Crystal & Symmetry & Functional & Result \\
\hline
Zn7Ga3 & P-1 & DFT (r2SCAN) & imaginary part of the interband dielectric function at 3 eV 15; imaginary part of the interband dielectric function at 5 eV 2.2 \\
CaPdGa$_{3}$ & I4mm, tetragonal & DFT (r2SCAN) & imaginary part of the interband dielectric function at 3 eV 8.9; imaginary part of the interband dielectric function at 5 eV 5.4 \\
Mg3Au4Ga2 & C2/m & DFT (r2SCAN) & imaginary part of the interband dielectric function at 0.5 eV 75; imaginary part of the interband dielectric function at 0.75 eV 54; imaginary part of the interband dielectric function at 1 eV 46; imaginary part of the interband dielectric function at 1.25 eV 32; imaginary part of the interband dielectric function at 1.5 eV 26; imaginary part of the interband dielectric function at 2 eV 18 \\
YRhGaAl$_{4}$ & P4/mmm, tetragonal & DFT (r2SCAN) & imaginary part of the interband dielectric function at 0.5 eV 26; imaginary part of the interband dielectric function at 0.75 eV 23; imaginary part of the interband dielectric function at 1 eV 19; imaginary part of the interband dielectric function at 1.25 eV 17; imaginary part of the interband dielectric function at 1.5 eV 21; imaginary part of the interband dielectric function at 2 eV 21 \\
VNiAl2 & P4/mmm & DFT (r2SCAN) & imaginary part of the interband dielectric function at 3 eV 15; imaginary part of the interband dielectric function at 5 eV 9.2 \\
GdRhIn & P$\bar{6}$2m, hexagonal & DFT (r2SCAN) & imaginary part of the interband dielectric function at 0.5 eV 102; imaginary part of the interband dielectric function at 0.75 eV 61; imaginary part of the interband dielectric function at 1 eV 33; imaginary part of the interband dielectric function at 1.25 eV 26; imaginary part of the interband dielectric function at 1.5 eV 17; imaginary part of the interband dielectric function at 2 eV 19 \\
Ca$_{2}$AgSb & P4/mmm, tetragonal & r²SCAN+rVV10 & imaginary part of the interband dielectric function at 0.5 eV 20; imaginary part of the interband dielectric function at 0.75 eV 17; imaginary part of the interband dielectric function at 1 eV 17; imaginary part of the interband dielectric function at 1.25 eV 26; imaginary part of the interband dielectric function at 1.5 eV 25; imaginary part of the interband dielectric function at 2 eV 10 \\
Ti$_{5}$Sn$_{3}$ & P6$_{3}$/mcm, hexagonal & DFT (r2SCAN) & imaginary part of the interband dielectric function at 3 eV 11; imaginary part of the interband dielectric function at 5 eV 9.8 \\
YMnGe3 & P63/mmc & DFT (r2SCAN) & imaginary part of the interband dielectric function at 0.5 eV 56; imaginary part of the interband dielectric function at 0.75 eV 47; imaginary part of the interband dielectric function at 1 eV 39; imaginary part of the interband dielectric function at 1.25 eV 33; imaginary part of the interband dielectric function at 1.5 eV 24; imaginary part of the interband dielectric function at 2 eV 25 \\
Mg$_{4}$PtSi$_{2}$ & R$\bar{3}$m, rhombohedral & DFT (r2SCAN) & imaginary part of the interband dielectric function at 3 eV 17; imaginary part of the interband dielectric function at 5 eV 5.9 \\
Mg$_{2}$Ir$_{3}$Sn$_{2}$ & R$\bar{3}$m, rhombohedral & DFT (r2SCAN) & imaginary part of the interband dielectric function at 0.5 eV 48; imaginary part of the interband dielectric function at 0.75 eV 29; imaginary part of the interband dielectric function at 1 eV 15; imaginary part of the interband dielectric function at 1.25 eV 14; imaginary part of the interband dielectric function at 1.5 eV 20; imaginary part of the interband dielectric function at 2 eV 18 \\
orthorhombic iridium monosilicide & - & DFT (r2SCAN) & imaginary part of the interband dielectric function at 0.5 eV 7.8; imaginary part of the interband dielectric function at 0.75 eV 5.6; imaginary part of the interband dielectric function at 1 eV 5.8; imaginary part of the interband dielectric function at 1.25 eV 6.4; imaginary part of the interband dielectric function at 1.5 eV 6.1; imaginary part of the interband dielectric function at 2 eV 7.7 \\